Task: estimate the derived from HSE06 and from r²SCAN's bands fitted to HSE06's (with spin-orbit coupling) result for Al$_{4}$Ga$_{2}$O$_{9}$ (C2/c) (temperature: 300, bands: hse06, carriers: holes, doping: 19).
Answer: calculated band gap in the presence of spin-orbit coupling 6.40 eV

Q: What does DFT (PBE) give for Li2GaAlO4 (P2/m)?
A: The ΔH$_{f}$ is -2.31 eV atom⁻¹.